DFT results

CsFeCl4 (I41/a)
functional: PBE
net magnetic moment: 0.00 μB per formula unit

Mo$_4$TcSiB$_2$ (I4/mcm)
functional: r²SCAN
net moment: 0.00 μB/formula unit

MnFeCo$_2$ (P4mm)
functional: LDA
remark: doubtful; another spin order may be lower
net magnetic moment: 2.51 μB per formula unit

Sr$_2$TiTaO$_5$S (P4mm)
functional: r²SCAN
magnetic moment per formula unit: 0.00 μB

B$_3$C$_{26}$N$_3$ (R3m)
functional: r²SCAN+D4
total spin moment: 0.00 μB per formula unit

MgZrTi$_2$N$_4$ (P4/mmm)
functional: r²SCAN
total magnetic moment: 0.00 μB per formula unit

NaCaNi2Ti8N12 (C2/m)
functional: r²SCAN
remark: the magnetic order is undecided
total spin moment: 1.43 μB/formula unit

Ti$_5$Te$_4$ (I4/m)
functional: r²SCAN
net magnetic moment: 0.00 μB per formula unit